Calculated properties

According to revPBE+D3, InNbO4 [P2/c] has a C33 of 266 GPa, a C44 of 64.5 GPa and a C66 of 51.6 GPa. According to PBEsol, a slab model of the (010) surface of IrCo (film thickness ca. 8 Å, {0001} surface in the underlying hexagonal setting) has a WF of 5.4 eV. According to r2SCAN with HSE06 band edges, a tantalum-site vacancy (V_Ta) in Sr4RhTaO8 [Cmmm] (in the growth limit that most favours this defect) (remark: further charges may be stable) has a ΔH_f (E_F = E_VBM + E_g/2) of 0.19 eV. At the r2SCAN+rVV10 level, Rb2ErTmSe4 [P2/m] shows a splitting of the top two valence bands of 0.00 eV. According to r²SCAN, the (001) surface of L10 MnGa [P4/mmm] (ending in Ga over Mn and, on the other side, ending in Mn over Ga) has a surface energy averaged over both terminations of 1.84 J/m² and an azimuthally averaged mean surface stress (tensile > 0) of 0.0 N/m. According to r2SCAN+U, MgCoSnO4 [Imma] has a V/N of 12 Å³ per atom. According to r²SCAN, Ba3CaCuSi6O17 [Ama2] has a computed smallest direct band-gap energy E_g,dir of 2.80 eV. At the r²SCAN level, a (2-1-12)-oriented K2Sc6S9 surface [P-31m] shows a WF of 3.2 eV. According to r²SCAN, Pt2InSe3 [P-3m1] has a V_zz(In) of -5.56 ×10²¹ V/m², an In-site field-gradient asymmetry parameter of 0.00, an In quadrupolar coupling constant C_Q (absolute value) of 104 MHz, a highest-frequency In NQR line of 17.3 MHz, a V_zz(Se) of -7.64 ×10²¹ V/m² and a Se-site field-gradient asymmetry parameter of 0.56. According to r²SCAN, Ca2BiIrO6 [R-3] has a V_zz(O) of 8.96 ×10²¹ V/m², an O-site field-gradient asymmetry parameter of 0.38, an O quadrupolar coupling constant C_Q (absolute value) of 5.55 MHz and a highest-frequency O NQR line of 1.62 MHz. At the r²SCAN level, Ba2CaReO6 [P-1] shows an average partial charge on barium by Bader partitioning of 1.60 e, an average partial charge on calcium by Bader partitioning of 1.56 e, an average partial charge on rhenium by Bader partitioning of 2.85 e and an average partial charge on oxygen by Bader partitioning of -1.27 e. According to HSE06+SOC, the InxGa1−xP (x = 0.625)–GaAs heterointerface, (001) orientation, at the in-plane lattice constant of GaAs has a barrier height for electrons going from In0.625Ga0.375P to GaAs of -0.0395 eV, a barrier height for holes going from In0.625Ga0.375P to GaAs of -0.401 eV, a computed energy gap of In0.625Ga0.375P of 1.75 eV and a computed energy gap of GaAs of 1.30 eV.